Calculated properties

We ran r2SCAN on La<sub>3</sub>PtAg<sub>2</sub> (Cmmm) and found that its DOS at E<sub>F</sub> is 0.85 per eV per atom.
We ran r²SCAN+U on Ti<sub>3</sub>GeO<sub>7</sub> (P2<sub>1</sub>/m) and found that its ρ is 4.19 g/cm³.
We ran r²SCAN+rVV10 on Ca2(O2)Br2 (C2/m) and found that its CBM effective mass is 1.40 m_e.
We ran r2SCAN on Sc2FeSnC (P4/mmm) and found that its mean interband ε″ (800–2500 nm) is 27.
We ran LDA on H4NF (P-43m) and found that its lowest optical phonon frequency at Γ (imaginary shown as negative) is 290.0 cm^-1.
We ran HSE06 on Pd<sub>2</sub>ZrSi<sub>2</sub> (I4/mmm) and found that its compression modulus is 174 GPa.
When Ca<sub>11</sub>AgCo<sub>8</sub>Ge<sub>12</sub>O<sub>48</sub> (C2) is calculated with r²SCAN+U, the ρ is 4.74 g/cm³ and the E<sub>compound</sub> − E<sub>competing</sub> phases is 20 meV atom⁻¹.
When In substituting for Ge (site 2 of 8) in Co3Ni5Ge8 (Pm) (1 in 16) is calculated with LDA, the DOS within ~0.4 eV of E<sub>F</sub> is 0.428 states/eV per atom.
When V4Si2C (Pbam) is calculated with r2SCAN, the principal EFG component V<sub>zz</sub> at the Si site is -4.40 ×10²¹ V/m², the η<sub>Q</sub>(Si) is 0.53, the principal EFG component V<sub>zz</sub> at the C site is 0.19 ×10²¹ V/m² and the η<sub>Q</sub>(C) is 0.75.
We ran r2SCAN on ThIr<sub>3</sub> (R-3m) and found that its cell volume per atom is 18.3 Å³/atom.
When Cr<sub>3</sub>MnGa<sub>2</sub> (P4mm) is calculated with LDA, the cell volume per atom is 11.5 Å³/atom.
We ran r2SCAN on Sr<sub>2</sub>AuGa<sub>3</sub> (P-6m2) and found that its shortest Au–Ga distance is 2.54 Å, its d<sub>NN</sub>(Ga–Ga) is 2.54 Å and its shortest Sr–Ga distance is 3.39 Å.
When SrCoIn2 (Cmcm) is calculated with HSE06, the formation enthalpy is 0.00 eV atom⁻¹.
When valence-band holes in LiAlP<sub>2</sub>S<sub>6</sub> (C2/c) is calculated with r²SCAN+SOC, the absolute Seebeck coefficient S(T = 300 K) at doping level N = 1e+18 cm⁻³ is 651 μV K⁻¹, the absolute Seebeck coefficient S(T = 300 K) at doping level N = 1e+19 cm⁻³ is 453 μV K⁻¹, the absolute Seebeck coefficient S(T = 300 K) at doping level N = 1e+20 cm⁻³ is 258 μV K⁻¹ and the absolute Seebeck coefficient S(T = 300 K) at doping level N = 1e+21 cm⁻³ is 85 μV K⁻¹.
When GaF3 (R-3c) is measured, the cohesive energy is 4.35 eV per atom (heats of formation). When GaF3 (trigonal, R-3c) is measured, the density is 4.47 g/cm³ (heated in F2 at 630 C). We ran r2SCAN on GaF<sub>3</sub> (Fd-3m) and found that its energy above the convex hull is 17 meV atom⁻¹, its atomisation energy per atom is 4.25 eV atom⁻¹ and its ρ is 3.31 g/cm³.
We ran r2SCAN on the (0 1 1) surface of CaMg<sub>2</sub>Rh (Pnma) and found that its surface energy γ is 0.81 J/m².